Simulation summary

1. orthorhombic Cs₂CuTaSe₄ in Fddd, no. 70, start: r²SCAN: G0W0 from r2SCAN G0W0-corrected r2SCAN minimum direct band gap 3.49 eV, lowest direct bandgap relative to the fundamental bandgap (one-shot GW from r2SCAN) 0.29 eV
2. triclinic KCdGeAs₂ in P1̄, no. 2, start: r²SCAN: G0W0 from r2SCAN G0W0-corrected r2SCAN minimum direct band gap 1.58 eV, lowest direct bandgap relative to the fundamental bandgap (one-shot GW from r2SCAN) 0.11 eV
3. trigonal Cs₅ZrTiF₁₃ in P3m1, no. 156, start: r²SCAN: G0W0 from r2SCAN G0W0-corrected r2SCAN minimum direct band gap 7.42 eV, lowest direct bandgap relative to the fundamental bandgap (one-shot GW from r2SCAN) 0.00 eV
4. tetragonal Tl₂HgGeTe₄ in I4̄2m, no. 121: G0W0 from r2SCAN G0W0-corrected r2SCAN minimum direct band gap 0.91 eV, lowest direct bandgap relative to the fundamental bandgap (one-shot GW from r2SCAN) 0.36 eV